Simulation summary

Within r²SCAN, La6Mg5Ag (No. 65) is found to have a states at the Fermi level of 0.92 per eV per atom.